r2SCAN meta-GGA run on interface between Ni3Ge and Si(100) finished: γ_int = 0.155 J m⁻²
HSE06@PBE run on Rb2HgO2 (I4/mmm), -3% biaxial strain in the (110) plane, other dimensions held finished: theoretical E_g (direct) = 3.811 eV
r2SCAN meta-GGA run on CaMg30O32Zn (#123) finished: cell volume per atom = 9.5 Å3/atom
r2SCAN meta-GGA run on ScFeP (Pnma) finished: bulk elastic modulus = 133 GPa
HSE06 hybrid DFT run on Nb2OTe4Cl10 (P-1) finished: theoretical electronic band gap = 1.45 eV
r2SCAN meta-GGA run on NaO6RuSr3 (#167) finished: maximum local magnetic moment = 1.58 μ_B, saturation magnetisation μ_0M_s = 0.00 T, FM stabilisation energy against the most favourable competing order = -22 meV per magnetic atom
DFT (PBEsol) run on AuBaCdGe2 (#119) finished: theoretical electronic band gap = 0.00 eV
r2SCAN+U run on BaCr2O14P4 (#2) finished: F_vib(50 K) = 95 meV/atom, F_vib(100 K) = 94 meV/atom, F_vib(200 K) = 87 meV/atom, F_vib(298 K) = 75 meV/atom, F_vib(600 K) = 5 meV/atom, F_vib(1000 K) = -138 meV/atom
r2SCAN+rVV10 run on Cl2O2Pb4S (#12) finished: hole effective mass at 5 degrees from the crystallographic c direction = 0.54 m_0, b-axis hole mass m_h,b = 0.58 m_0, hole effective mass at 5° from the a* axis = 6.2 m_0
HSE06 hybrid DFT run on C8H17N5O5Zn (#5) finished: theoretical electronic band gap = 6.06 eV
r2SCAN+rVV10 run on Cl2PSe4Tl5 (#38) finished: phosphorus electric field gradient (V_zz) = -0.21 ×10²¹ V/m², asymmetry parameter η of the P EFG tensor = 0.30, chlorine electric field gradient (V_zz) = -2.58 ×10²¹ V/m², asymmetry parameter η of the Cl EFG tensor = 0.20, Cl quadrupolar coupling magnitude = 5.10 MHz, highest NQR transition frequency for Cl = 2.57 MHz
r2SCAN+rVV10 run on an amorphous solid of 48.0% SiO2, 52.0% PbO by moles (remark: a learned potential made the glass; this method failed its lab check; its conductivities tend to be low) finished: Allen-Feldman thermal conductivity at 600 K = 0.463 W/m-K
r2SCAN with HSE06 band edges run on PbFCl-type FNdS, Zr_Nd defect, in the growth regime where the defect forms most readily (remark: further charges may be stable) finished: defect formation energy ΔH_D,q (q = +1, E_F = E_V) = -0.89 eV, defect formation energy ΔH_D,q (q = 0, E_F = E_V) = 1.19 eV
r2SCAN+rVV10 run on a-ZnO-SnO2 (molar ratio 77:23) (remark: a learned potential made the glass) finished: harmonic heat capacity at 100 K = 0.212 J/g·K, harmonic heat capacity at 150 K = 0.302 J/g·K, harmonic heat capacity at 200 K = 0.369 J/g·K, harmonic heat capacity at 250 K = 0.419 J/g·K, harmonic heat capacity at 300 K = 0.454 J/g·K, harmonic heat capacity at 400 K = 0.497 J/g·K
r2SCAN+rVV10 run on Al2BaTe4 (#125), 300 K finished: frequency at which the normalised accumulated lattice thermal conductivity for 100 nm crystallites reaches 50% = 44 1/cm, frequency at which the normalised accumulated lattice thermal conductivity for 100 nm crystallites reaches 90% = 306 1/cm
r2SCAN meta-GGA run on BaGeF6 (Fm-3m) finished: ρ = 3.183 g cm⁻³, ⟨d_NN⟩ = 1.899 Å, unit cell dimension a = 8.776 Å, average nearest-neighbor distance at the 6-coordinate Ge site = 1.801 Å; vs expt.: BaGeF6 (R-3m): density = 4.56 g/cm³
r2SCAN meta-GGA run on B2Pd3Rh (#12) finished: imaginary part of the interband dielectric function at 3 eV = 12, imaginary part of the interband dielectric function at 5 eV = 7.9
r2SCAN+rVV10 run on CuH4O4P2 (#61) finished: distance between the nearest hydrogen and phosphorus atoms = 1.40 Å, distance between the nearest phosphorus and oxygen atoms = 1.52 Å, distance between the nearest copper and oxygen atoms = 1.94 Å
r2SCAN + SOC run on B4CrY (#55) finished: Cr orbital magnetic moment (spin quantization axis along a) = -0.016 μ_B, Cr orbital moment for magnetization along the b axis = -0.015 μ_B
HSE06 hybrid DFT run on AgO2Y (#166) finished: theoretical electronic band gap = 2.67 eV
HSE06 hybrid DFT run on HfSi2Ta3 (#42) finished: theoretical electronic band gap = 0.00 eV
r2SCAN+rVV10 run on C4H10Cl4HfSe2 (P21) finished: electron m* (∥ b) = 16 m_0
r2SCAN meta-GGA run on AlCo4Mn3 (#123) finished: bulk elastic modulus = 202 GPa
DFT (PBEsol) run on MgS4SiZn (#74) finished: aggregate compressional wave velocity V_P = 6.526 km/s, shear sound speed (polycrystalline) = 3.435 km/s, Debye temperature from elastic constants = 436.1 K